Computed values

[PBE+D3] defect chalcopyrite mercury gallium selenide: calculated minimum direct band gap = 0.97 eV; vs expt.: smallest direct gap = 1.95 eV (thiogallate, 300 K, optical)
[r2SCAN+rVV10] romarchite (tin monoxide): E_f = -1.25 eV atom⁻¹; vs expt.: formation enthalpy = -286.2 kJ/mol (298 K)
[r2SCAN meta-GGA] Ti3Co5Al4 (Pmm2, orthorhombic): net magnetic moment μ = 0.19 μ_B/atom
[r2SCAN meta-GGA] TiTaSb (I4/mmm, tetragonal): net magnetic moment μ = 0.00 μ_B/atom
[r2SCAN+rVV10] InSiTe3 (P-31m, trigonal): average QTAIM atomic volume of In = 20.1 Å³, average QTAIM atomic volume of Si = 16.1 Å³, average QTAIM atomic volume of Te = 40.1 Å³
[RPA, on RPBE's structures] LuScSb2(001) slab (P4/mmm, tetragonal), sites: 1: E_ads(H) from the RPA = 0.89 eV, ΔE_ads of CO at the RPA level = -0.55 eV, adsorption energy difference (H minus CO) in the random phase approximation = 1.44 eV
[r2SCAN meta-GGA] Rh2GeSb (Pmc21): cell parameter a = 3.706 Å, b lattice parameter = 6.447 Å, c lattice constant = 5.700 Å, mass per unit volume = 9.759 g/cm3, average distance from each atom to its closest neighbor = 2.485 Å
[SCAN0] cubic boron phosphide, -1.6% uniaxial strain along [001]: calculated VBM–CBM gap = 2.51 eV; vs expt.: unstrained BP (F-43m): band gap = 2.1 eV
[r2SCAN+rVV10] LuPdGa2 (Cmcm): shear modulus of elasticity = 59 GPa, E = 153 GPa
[r2SCAN+rVV10] AcCu3(10-14) slab (R-3m, rhombohedral): vacuum work function = 3.03 eV
[r2SCAN+rVV10] Cs3Al2P3 (P21/m, monoclinic): E_f = -0.76 eV atom⁻¹
[HSE06 hybrid DFT] wurtzite silicon carbide, Al atom occupying a Si lattice site: acceptor ionization energy (−1/0) = 0.16 eV, (−1/0) thermodynamic transition level below the conduction band edge = 3.00 eV; vs expt.: SiC (4H, P63mc): defect level above the valence band = 183 meV (for Al, 300 K, acceptor); SiC (phase not stated): defect level above the valence band = 260 meV, or 0.26 eV (for Al, acceptor)